Calculated properties

TiW2CN2 [Amm2] / r²SCAN / unit cell volume (Z = 2) 121.7 Å³ / volume per atom 10.14 Å³
Al6P2AsSb3 [P3m1] / HSE06 / unit cell volume 301.3 Å³ / number of formula units Z 1
LaPtGe [Fdd2] / PBEsol / unit cell volume 538.0 Å³ / number of atoms in the cell 24
BaCr2Te4 [Pnma] / r²SCAN+rVV10 / unit cell volume 794.4 Å³ / number of formula units Z 4
AgI3 [R-3m] / LAK / unit cell volume (hexagonal axes, Z = 3) 506.0 Å³ / volume per atom 42.17 Å³
CdPb3Te4 [Pmm2] / HSE06 / unit cell volume (8 atoms) 269.8 Å³
L12 trinickel silicide / r²SCAN+rVV10 / unit cell volume (4 atoms) 41.26 Å³ / volume per atom 10.32 Å³
Al3Si2 [P4_132] / r²SCAN / unit cell volume (Z = 4) 300.4 Å³ / volume per atom 15.02 Å³
UMo26 [Im-3m] / r²SCAN / unit cell volume 852.7 Å³ / number of atoms in the cell 54
ordered PbSe0.5Te0.5 [I-42d] / HSE06 / unit cell volume (16 atoms) 705.5 Å³ / volume per atom 44.09 Å³
TiRh [P4/mmm] / r²SCAN / unit cell volume (Z = 1) 29.44 Å³
Ti2TaVN6 [Cmcm] / r²SCAN / unit cell volume (Z = 4) 449.2 Å³